Simulation summary

- Co₁₁Pb₃Si₂ (cobalt lead silicide) (space group P4/mmm, no. 123): DFT-PBEsol ΔHf 0.2 eV atom⁻¹
- Sr₃CdBr₈ (strontium cadmium bromide) (space group C222, no. 21): r2SCAN+rVV10 computed band gap 4.1 eV
- Rb₃H₆TeO₆Cl₃ (space group R3̄c, no. 167): DFT-r2SCAN Cl quadrupolar coupling constant CQ (absolute value) 4.90 MHz, frequency of the uppermost Cl NQR line 2.49 MHz, main component Vzz of the EFG tensor at O -13.0 ×10²¹ V/m², (Vxx − Vyy)/Vzz at the O site 0.87, O quadrupolar coupling constant CQ (absolute value) 8.07 MHz, frequency of the uppermost O NQR line 2.18 MHz
- ordered MoAs₀.₅P₀.₅ (space group Imm2, no. 44): DFT-r2SCAN shortest Mo–P bond length 2.46 Å, shortest Mo–As bond length 2.53 Å
- CaSeF₆ (space group R3̄, no. 148): DFT-r2SCAN elastic modulus c11 25.8 GPa, elastic modulus c12 -7.9 GPa, elastic modulus c13 13.1 GPa, elastic modulus c33 44.8 GPa, elastic modulus c44 28.9 GPa, elastic modulus c14 -14.0 GPa
- orthorhombic CoErO₃, at 600 K: r2SCAN+U frequency at 50% cumulative lattice thermal conductivity 71 1/cm, frequency at 90% cumulative lattice thermal conductivity 286 1/cm
- Cs₄NpPu₃Se₈ (cesium neptunium plutonium selenide) (space group R3̄m, no. 166): r2SCAN+rVV10 electron DOS mass mde 12 m_e, effective density of states in the conduction band at 300 K 1e+21 cm⁻³, E(next same-spin CB) − E(lowest CB) 0.00 eV, hole effective mass mh* 6.8 m_e, mdh* 6.6 m_e, Nv at 300 K 4.2e+20 cm⁻³
- intermetallic V₄Mn₅Ru (space group P4/mmm, no. 123): DFT-r2SCAN main component Vzz of the EFG tensor at Ru -6.45 ×10²¹ V/m², (Vxx − Vyy)/Vzz at the Ru site 0.00, Ru quadrupolar coupling constant CQ (absolute value) 71.8 MHz, frequency of the uppermost Ru NQR line 21.5 MHz
- Ra₂YbTaO₆ (radium ytterbium tantalum oxide) (space group Fm3̄m, no. 225): DFT-r2SCAN site-projected magnetic moment of Yb 0.93 μ_B
- CoSnO3 (space group R3c): r2SCAN+U computed band gap 1.6 eV
- intermetallic BaCaAuAg (space group F4̄3m, no. 216): HISS (remark: without LO-TO splitting) highest optical phonon frequency at Γ 139 1/cm
- CaYCuTe₃ (calcium yttrium copper telluride) (space group P2₁/m, no. 11): r2SCAN+rVV10 mean energy of the filled tellurium 5p states measured from the valence band edge -2.74 eV
- ordered InSb₀.₇₅As₀.₂₅ (space group P4̄3m, no. 215): r2SCAN+rVV10 bulk elastic modulus 49 GPa
- RbCoTeO6 (space group P312): r2SCAN+U mh (∥ ab) 2.1 m_e, hole effective mass along [001] 15 m_e
- Rb2Li2MgZnSe4 (space group C222): DFT-r2SCAN mean separation ⟨d⟩ between magnesium and its 4 closest neighbors 2.589 Å
- LaMg3Bi3 (space group R-3), La on Mg's site: r2SCAN+rVV10 with HSE06 band edges number of unpaired electrons in the +1 charge state 0.00, number of unpaired electrons in the 0 charge state 1
- Cs2ZrAs2O6 (space group P-3m1): DFT-r2SCAN Zr quadrupolar coupling constant CQ (absolute value) 2.76 MHz, frequency of the uppermost Zr NQR line 0.828 MHz, main component Vzz of the EFG tensor at As -25.2 ×10²¹ V/m², (Vxx − Vyy)/Vzz at the As site 0.00, As quadrupolar coupling constant CQ (absolute value) 189 MHz, frequency of the uppermost As NQR line 94.7 MHz
- K₂PdHgH₆ (potassium palladium mercury hydride) (space group Fm3̄m, no. 225): DFT-r2SCAN computed min. direct gap 1.32 eV, computed fundamental gap including spin–orbit effects 1.08 eV
- EuPtGe (europium platinum germanide) (space group P2₁3, no. 198), (001) facet, 12.9 Å film: HISS vacuum work function 3.7 eV
- La₂GeAt₂ (space group P3̄m1, no. 164): r2SCAN+rVV10 effective mass of electrons 0.42 m_e
- intermetallic Co₄CdIn₃ (space group P4/mmm, no. 123): DFT-PBEsol volume per atom 14 Å³ per atom
- PdNi₃Si₄ (palladium nickel silicide) (space group Amm2, no. 38): DFT-HSE06 (remark: doubtful: it includes the strain energy of another functional's geometry) ΔHf -0.5 eV atom⁻¹
- C2H7GdO8S (space group P-1): r2SCAN+rVV10 hole effective mass at 13° from the a axis 13 m_e, hole effective mass mh* at 15° from [001] 33 m_e
- orthorhombic BaSi₂: DFT-r2SCAN E_hull 0.0 meV/atom, E_coh 4.25 eV atom⁻¹, mass density 3.63 g cm⁻³ [measured: density 3.54 g/cm³ (orthorhombic BaSi2 type)]